DFT results

rock-salt InSe in Fm-3m by r2SCAN -> wavelength of the reflectance dip 630 nm, reflectivity at the dip 2 %
Ca4Sn3O10 in I4/mmm by r2SCAN -> cell volume per atom 13.3 Å^3/atom
SrP2 in P21/c by r2SCAN + SOC (remark: The undoped crystal's own electrons and holes change the coefficient by 10 μV/K or more up to 10¹⁸ per cm³ at 900 K, and the second set's often at heavier doping and lower temperature too. Those values hang on the gap, and on giving electrons and holes the same relaxation time. r2SCAN usually makes a gap too narrow. HSE06 gives these bands a gap of 1.44 eV) -> Seebeck coefficient at zero doping and T = 600 K -193 μV/K, Seebeck coefficient at zero doping and T = 900 K -131 μV/K
BiF5 in I4/m by r2SCAN and r2SCAN+rVV10 -> static dielectric constant κ 7.2
tetragonal Sr2MgPd3Ga4 in P-4m2, tetragonal by r2SCAN -> unscreened free-electron (Drude) plasma energy 5.00 eV, minimum unscreened ħω_p over polarizations 4.01 eV, lowest plasmon frequency 12.26 eV, localised surface plasmon Q factor (−ε1/ε2) for 633 nm light 1.3, percentage of solar radiation absorbed by an opaque slab 28 %, T_lum (film thickness 10 nm) 40 %
CaPdBN in P4/nmm, +1% biaxial strain in the (110) plane by PBEsol -> theoretical band-gap energy 0.00 eV
monoclinic Cu2B2STe3 in C2, monoclinic by optPBE-vdW -> cell volume per atom 20.3 Å^3/atom
monoclinic C10H20ClNO3 in Cc, monoclinic by r2SCAN+rVV10 -> average C Bader charge 0.32 e, average H Bader charge 0.11 e, average O Bader charge -1.22 e, average N Bader charge -1.02 e, average Cl Bader charge -0.76 e
hexagonal ScTaN2(10-10) in P63/mmc, hexagonal, terminated by Ta (out of TaN2), with 2 N (out of TaN2) and 2 Sc beneath by r2SCAN -> electron work function 3.36 eV
monoclinic BaGeS2 in P21/c, monoclinic, p-type transport by r2SCAN + SOC -> S (600 K, doping 1e+18 cm⁻³) 644 μV/K, S (600 K, doping 1e+19 cm⁻³) 446 μV/K, S (600 K, doping 1e+20 cm⁻³) 252 μV/K, S (600 K, doping 1e+21 cm⁻³) 93 μV/K
Ba2SrSn2Sb4 in C2/m by r2SCAN+rVV10 -> shortest Sn–Sb bond length 2.97 Å, shortest Sr–Sb bond length 3.41 Å, shortest Ba–Sb bond length 3.53 Å
monoclinic NaTiBr4 in P2/m, monoclinic by r2SCAN+U+rVV10 -> magnitude of the Ti quadrupole coupling constant 29.9 MHz, frequency of the uppermost Ti NQR line 6.40 MHz
SrAcNpN4 in I4mm by r2SCAN -> Np 5f orbital occupancy per atom 3.8, normalized first moment of the occupied Np 5f projected density of states about the VBM -1.92 eV, N 2p orbital occupancy per atom 3.8, normalized first moment of the occupied N 2p projected density of states about the VBM -2.17 eV
monoclinic NaClO2 in C2/c, monoclinic by r2SCAN -> conduction-band effective mass 1.10 m0
tetragonal Sr2Ag3AlGe4 in P-4m2, tetragonal by r2SCAN -> average Sr Bader charge 1.41 e, average Ag Bader charge -0.45 e, average Al Bader charge 1.45 e, average Ge Bader charge -0.73 e
hexagonal CuAlS2 (copper aluminium disulphide) in P63/mmc, hexagonal by PBEsol -> theoretical minimum vertical band gap 1.509 eV [experiment: CuAlS2 (chalcopyrite, I-42d): band gap = 3.5 eV (298 K)]
monoclinic Sc6As2S(3 1 0) in C2/m, monoclinic, As-terminated, with Sc beneath by r2SCAN -> As surface-atom displacement along the outward normal, referenced to the slab center -0.01 Å
tetragonal MgCdTe2 in I-42d, tetragonal by r2SCAN+rVV10 -> Cd 4d orbital occupancy per atom 10, normalized first moment of the occupied Cd 4d projected density of states about the VBM -7.97 eV, Te 5s orbital occupancy per atom 1.9, normalized first moment of the occupied Te 5s projected density of states about the VBM -10.39 eV, Te 5p orbital occupancy per atom 5.2, normalized first moment of the occupied Te 5p projected density of states about the VBM -1.66 eV
GeAtBr in P3m1 by r2SCAN+rVV10 -> energy above hull (E_hull) 15 meV per atom, theoretical density 6.04 g/cm³, formation energy with SOC -0.304 eV atom⁻¹
monoclinic ZnSiAsP in Cc, monoclinic, hydrogen interstitial, growth conditions most conducive to defect formation by r2SCAN with HSE06 band edges -> defect formation energy ΔHD,q (q = +1, EF = EV) 0.94 eV, defect formation energy ΔHD,q (q = -1, EF = EV) 2.99 eV
In0.6875Al0.0625Ga0.25As/InP heterojunction, coherently strained to (001)-oriented InP by HSE06 + SOC -> conduction band offset ΔEc (positive if lower in In0.6875Al0.0625Ga0.25As) 0.321 eV, valence band offset ΔEv (positive if lower in InP) 0.464 eV, theoretical Eg(In0.6875Al0.0625Ga0.25As) 0.600 eV, theoretical Eg(InP) 1.384 eV
Hf5Zr3N2 in C2/m, (20-1) surface by r2SCAN -> surface formation energy 1.89 J m⁻²
monoclinic LaBi3S6 in P21/m, monoclinic, at T = 600 K by r2SCAN+rVV10 -> a-axis lattice thermal conductivity of a single 100 nm grain 0.59 W/m·K, b-axis lattice thermal conductivity of a single 100 nm grain 1.2 W/m·K, lattice thermal conductivity κL of an individual 100 nm crystallite along the c axis 0.51 W/m·K
monoclinic Ag4Cu2F9 in C2/c, monoclinic by r2SCAN+U -> total magnetic moment per atom 0.20 μB/atom